| Formula | Space group | Method | Remark | Result |
|---|---|---|---|---|
| Fe2AlSi | P4/mmm | MS-B86bl | - | cell volume V (Z = 1) 43.56 Å³ |
| B1 magnesium selenide | - | DFT (r2SCAN) | - | unit cell volume (8 atoms) 163.9 Å³; volume per atom 20.48 Å³ |
| copper(I) oxide (Cu2O) | Cmcm | DFT (r2SCAN) | - | cell volume V (Z = 4) 156.8 Å³; volume per atom 13.07 Å³ |
| MoB-type tungsten monoboride | - | PET-MAD-S 1.6 (machine-learned potential) | - | cell volume 165.6 Å³; number of atoms in the cell 16 |
| Cd4ZnS4Se | Imm2 | Stillinger-Weber (force field) | - | volume of the unit cell 484.8 Å³; number of atoms in the cell 20 |
| hafnia (HfO2) | P6_222 | SevenNet-l3i5+D3(BJ) (machine-learned potential) | - | volume of the conventional unit cell 223.0 Å³; number of atoms in the cell 9; volume per atom 24.78 Å³ |
| MnCoB | Ima2 | DFT-PBEsol | - | unit cell volume (Z = 4) 102.9 Å³ |
| AlMoF6 | R-3 | r²SCAN+U+rVV10 | - | cell volume (hexagonal axes) 283.2 Å³; number of formula units Z 3; volume per atom 11.80 Å³ |
| AgGaTe2 | I-42d | DFT (r2SCAN) | - | unit-cell volume (Z = 4) 491.2 Å³ |
| Cs2Pb2Cl3Br3 | Cm | PET-OMAD-S+D3(BJ) (machine-learned potential) | - | cell volume 735.8 Å³; number of atoms in the cell 20 |
| CoW3 | Fm-3m | PET-OMat-S (machine-learned potential) | - | unit-cell volume (Z = 4) 239.7 Å³; volume per atom 14.98 Å³ |
| L12 MnZn3 | Pm-3m | DFT-PBEsol | not the ground state | volume of the unit cell 52.11 Å³; number of formula units Z 1 |
| Nb2CN | Imm2 | DFT (r2SCAN) | - | cell volume 89.42 Å³; number of atoms in the cell 8 |
| Hf8Ru3Au | P4/mmm | DFT-PBEsol | - | unit cell volume (12 atoms) 221.5 Å³ |
| WZ gallium arsenide | - | PBEsol+D3(BJ) | - | conventional cell volume (Z = 2) 89.81 Å³ |
| LiCdTeI | R3m | DFT (r2SCAN) | - | volume of the conventional unit cell (hexagonal axes, Z = 3) 415.2 Å³ |
| LiAlC2O6 | R-3 | DFT (LDA) | - | conventional cell volume (hexagonal axes) 247.6 Å³; number of atoms in the cell 30; volume per atom 8.255 Å³ |
| 51R-silicon carbide | - | SevenNet-0 (machine-learned potential) | - | unit cell volume (hexagonal axes) 1071 Å³; number of formula units Z 51 |
| HfZr3CN3 | Pm-3m | DFT-PBEsol | - | unit cell volume 95.25 Å³; number of formula units Z 1; volume per atom 11.91 Å³ |
| ScPd3Zn2 | Cmmm | DFT (r2SCAN) | - | unit cell volume 180.5 Å³; number of atoms in the cell 12 |
| Zr2OS | P63/mmc | DFT-PBEsol | - | unit cell volume (8 atoms) 113.9 Å³; volume per atom 14.24 Å³ |
| Pb3SnSe4 | I4/mmm | DFT (r2SCAN) | - | cell volume (16 atoms) 463.3 Å³ |
| CaY2O4 | Fd-3m | CAM-B3LYP | - | conventional cell volume 888.2 Å³; number of formula units Z 8 |
| AgICl6 | Fm-3m | DFT (LDA) | - | volume of the conventional unit cell (Z = 4) 1027 Å³ |